Compound  Symmetry  System  Method  Remark  Result
Co3Ga2Ge  Cmmm  -  r²SCAN  -  number of 3d electrons per cobalt atom in filled states 8.0; centre of gravity of the occupied Co 3d states with respect to the Fermi energy -1.88 eV; number of 4s electrons per gallium atom in filled states 1.0; centre of gravity of the occupied Ga 4s states with respect to the Fermi energy -7.95 eV; number of 4p electrons per gallium atom in filled states 2.4; centre of gravity of the occupied Ga 4p states with respect to the Fermi energy -4.80 eV
ZrAgGa  F-43m  -  GGA-PBEsol  -  density 7.468 g/cc; average nearest-neighbor distance 2.687 Å; cell length a 6.206 Å; average of the 8 shortest interatomic distances from the Ag site 2.687 Å
melt-quenched amorphous HfSiO4  -  point defect Sb_Si, mean across sites  r²SCAN  the same calculation in HSE06 failed its lab check; a learned potential made the glass  donor level (0/+1) above Ev 1.84 eV; acceptor level (-1/0) above Ev 1.29 eV; transition level (-1/+1) above Ev 1.57 eV
Mg2Ge(110) deposited on CuInS2(110)  -  -  r2SCAN+rVV10  -  work of separation 1.09 J m-2; d_min (film–substrate) 2.33 Å; dipole-induced potential shift at the interface -0.748 eV
LiSc(CN2)2  Pbcn  -  r2SCAN shifted to the HSE06 gap  -  threshold energy for direct absorption of 1 per micrometer 4.28 eV; computed absorption onset relative to the band gap 0.11 eV; threshold energy for direct absorption of 10 per micrometer 4.60 eV; 589 nm absorption coefficient due to k-conserving transitions 0.00 per μm; ideal PCE at 0.5 μm absorber thickness (direct transitions only) 0.0 %
LiCo(PO4)(OH)  P-1  -  the RPA on the volume (on r2SCAN's orbitals)  -  V_RPA 8.83 Å³ per atom
Li2CaBr4  C2/m  (110) surface, 4.0 Å thick  r2SCAN+D3(BJ)  -  surface energy per unit area 0.3 J m-2
CaBi2ZrO6  R3  -  r²SCAN  -  conduction-band effective mass 0.90 m_e